Simulation summary

ZrP2S6 (space group R3)
functional: r²SCAN
total magnetic moment: 0.00 μB/formula unit

Ni3IrCu2 (space group Fddd)
functional: r²SCAN
magnetic moment: 2.72 μB per formula unit

UTa2OS6Cl6 (space group P-1)
functional: r²SCAN+rVV10
net magnetic moment: 2.00 μB/formula unit

Ag4CoS3 (space group P-1)
functional: r²SCAN+rVV10
net moment: 0.00 μB/formula unit

rhenium tetraphosphide (space group Pbca)
functional: r²SCAN
magnetic moment: 0.00 μB/formula unit

NiBC3N3 (space group Imma)
functional: r²SCAN
remark: the magnetic order is undecided
net moment per formula unit: 0.61 μB

Zr13Co14Sn7Te6 (space group R3)
functional: r²SCAN
magnetic moment: 0.00 μB per formula unit

HfSnWSe6 (space group P1)
functional: r²SCAN+rVV10
net moment: 0.00 μB/formula unit

Rb(UO2)2(C2O4)2(OH)·2H2O (space group P21/m)
functional: r²SCAN+U
total magnetic moment per formula unit: 0.00 μB

Na4Fe3NiAs4 (space group P-42m)
functional: r²SCAN
total magnetic moment: 0.00 μB per formula unit

inverse spinel Zn2SnO4 (space group Imma)
functional: r²SCANh
total magnetic moment per formula unit: 0.00 μB

lutetium nickel borocarbide (space group I4/mmm)
functional: RPBE
total spin moment per formula unit: 0.00 μB